Computed values

HSE predicts that double perovskite RuLa2NaO6 has an ε_∞ of 4.70, a RI of 2.17, a birefringence of 0.064, a reflectivity below the band gap of 0.136 and an optical polarizability of 17.6 Å³ per formula unit.
r²SCAN gives pyrochlore lanthanum dititanate (No. 227) (remark: has imaginary modes) an ε_∞ of 5.59, a RI of 2.36, a birefringence of 0.000, a reflectivity below the band gap of 0.164, an optical polarizability of 20.5 Å³ per formula unit and a largest ω_LO among the polar modes of 669 cm^-1.
HSE06, on the structure from r2SCAN predicts that orthorhombic GaGd2SbO7 (No. 74) has an ε_∞ of 3.98.
r2SCAN+U and HSE06 predicts that tetragonal ZrMn2Ge4O12 (No. 125) has an ε_∞ of 3.52, an ε_ionic of 8.40, a RI of 1.88, a birefringence of 0.006, a reflectivity below the band gap of 0.093 and an optical polarizability of 24.9 Å³ per formula unit.
HSE predicts that Ga2GeO4 (Ama2) has an ε_∞ of 3.39, a RI of 1.84, a birefringence of 0.096, a reflectivity below the band gap of 0.088 and an optical polarizability of 10.9 Å³ per formula unit.
r²SCAN gives trigonal RbGeIO6 (No. 149) an ε_∞ of 2.87, an ε_ionic of 4.01, a RI of 1.69, a birefringence of 0.226, a reflectivity below the band gap of 0.066 and an optical polarizability of 12.9 Å³ per formula unit.
HSE06+D3 predicts that rhombohedral Bi2Te2Se (No. 166) has an ε_∞ of 24.85, a min ω_opt(Γ) of 42 cm^-1 and a wavenumber of the highest vibrational mode at the Brillouin zone center with TO–LO splitting of 169 cm^-1.
HSE gives monoclinic RhPdF6 (No. 14) an ε_∞ of 4.83, a RI of 2.20, a birefringence of 0.226, a reflectivity below the band gap of 0.140 and an optical polarizability of 13.4 Å³ per formula unit.